{"compound": "YOF", "space_group": "Pnma", "method": "PBE0", "conventional cell volume [Å³]": 148.0, "number of atoms in the cell": 12}
{"compound": "pyrite FeS2", "space_group": "Pa-3, No. 205", "method": "PBE+U", "conventional cell volume [Å³]": 214.2, "number of formula units Z": 4}
{"compound": "monoclinic Nb2LuYO8", "space_group": "Cm, No. 8", "method": "r²SCAN+D3(BJ)-ATM", "conventional cell volume (Z = 2) [Å³]": 359.1}
{"compound": "rutile-type VF2", "method": "r2SCAN", "conventional cell volume (Z = 2) [Å³]": 74.28}
{"compound": "orthorhombic SiGeO4", "space_group": "Cmmm, No. 65", "method": "MACE-MPA-0 (machine-learned potential)", "conventional cell volume [Å³]": 106.4, "number of formula units Z": 2, "volume per atom [Å³]": 8.871}
{"compound": "monoclinic In3B2N5", "space_group": "C2/m, No. 12", "method": "r2SCAN", "conventional cell volume (20 atoms) [Å³]": 238.6}
{"compound": "monoclinic Sn2CuCd3O8", "space_group": "Pm, No. 6", "method": "SevenNet-l3i5 (machine-learned potential)", "conventional cell volume (14 atoms) [Å³]": 181.3, "volume per atom [Å³]": 12.95}
{"compound": "NaRhO3", "space_group": "Pnma", "method": "r2SCAN", "conventional cell volume (Z = 4) [Å³]": 211.6, "volume per atom [Å³]": 10.58}
{"compound": "monoclinic Zr2HfO", "space_group": "C2, No. 5", "method": "r2SCAN", "conventional cell volume (16 atoms) [Å³]": 282.2}
{"compound": "tetragonal Pt2MnSc", "space_group": "P4/mmm, No. 123", "method": "SevenNet-0 (machine-learned potential)", "conventional cell volume (4 atoms) [Å³]": 65.37, "volume per atom [Å³]": 16.34}
{"compound": "ice VIII (H2O)", "method": "revPBE+D3", "conventional cell volume [Å³]": 136.2, "number of atoms in the cell": 24}
{"compound": "monoclinic Mg2LiSbP", "space_group": "Cm, No. 8", "method": "rev-vdW-DF2", "conventional cell volume (20 atoms) [Å³]": 460.6}
{"compound": "rhombohedral TaInFe2O6", "space_group": "R3, No. 146", "method": "r2SCAN", "conventional cell volume (hexagonal axes, Z = 3) [Å³]": 342.6}
{"compound": "orthorhombic Al5CuPtAg", "space_group": "Cmcm, No. 63", "method": "MACE-MPA-0 (machine-learned potential)", "conventional cell volume (Z = 4) [Å³]": 492.6, "volume per atom [Å³]": 15.39}
{"compound": "B2 NiAl", "space_group": "Pm-3m", "method": "PBE", "conventional cell volume (Z = 1) [Å³]": 24.23}
{"compound": "Ga3AlO6", "space_group": "Cm", "method": "PBEsol", "conventional cell volume [Å³]": 204.8, "number of formula units Z": 2}
{"compound": "orthorhombic GaSb", "space_group": "Cmc2_1, No. 36", "method": "PBEsol", "conventional cell volume (8 atoms) [Å³]": 228.0}
{"compound": "monoclinic Nb3CaO8", "space_group": "Cm, No. 8", "method": "MACE-MPA-0 (machine-learned potential)", "conventional cell volume [Å³]": 359.2, "number of formula units Z": 2}
{"compound": "AlB2-type NbB2", "space_group": "P6/mmm", "method": "PBEsol", "conventional cell volume [Å³]": 27.28, "number of formula units Z": 1}
{"compound": "Hf3WC4", "space_group": "C2/m", "method": "PBEsol", "conventional cell volume (Z = 2) [Å³]": 185.4}
{"compound": "trigonal CoRaO6At", "space_group": "P312, No. 149", "method": "HSE06", "conventional cell volume [Å³]": 139.9, "number of atoms in the cell": 9, "volume per atom [Å³]": 15.54}
{"compound": "cubic MoTa2Nb", "space_group": "F-43m, No. 216", "method": "BLYP", "conventional cell volume (16 atoms) [Å³]": 289.5}
{"compound": "wolframite-type ScTaO4", "space_group": "P2/c", "method": "PET-OMAD-S (machine-learned potential)", "conventional cell volume (12 atoms) [Å³]": 138.6}
{"compound": "tetragonal W2B", "space_group": "I4/m, No. 87", "method": "r2SCAN", "conventional cell volume (Z = 4) [Å³]": 147.2, "volume per atom [Å³]": 12.27}
{"compound": "tetragonal AgNbHf", "space_group": "P4/nmm, No. 129", "method": "r²SCAN+D3(BJ)-ATM+SOC", "conventional cell volume (6 atoms) [Å³]": 111.8, "volume per atom [Å³]": 18.63}
{"compound": "MnFe2B4", "space_group": "Immm", "method": "r2SCAN", "conventional cell volume (14 atoms) [Å³]": 110.9}
{"compound": "calcite-type AlBO3", "space_group": "R-3c, No. 167", "method": "PET-OMat-S (machine-learned potential)", "conventional cell volume (hexagonal axes) [Å³]": 244.2, "number of atoms in the cell": 30}
{"compound": "tetragonal Al7AgLa2", "space_group": "P4mm, No. 99", "method": "LDA", "conventional cell volume [Å³]": 201.8, "number of formula units Z": 1, "volume per atom [Å³]": 20.18}
{"compound": "cubic Zr2C", "method": "r2SCAN", "conventional cell volume [Å³]": 838.1, "number of formula units Z": 16}
{"compound": "RuNiGe2", "space_group": "P21", "method": "PBE", "conventional cell volume (Z = 2) [Å³]": 110.6}
{"compound": "hexagonal GaV5C2", "space_group": "P6_3/mmc, No. 194", "method": "r2SCAN", "conventional cell volume [Å³]": 186.4, "number of formula units Z": 2, "volume per atom [Å³]": 11.65}
{"compound": "orthorhombic CoB", "space_group": "Pnma, No. 62", "method": "r2SCAN", "conventional cell volume (Z = 4) [Å³]": 60.52, "volume per atom [Å³]": 7.566}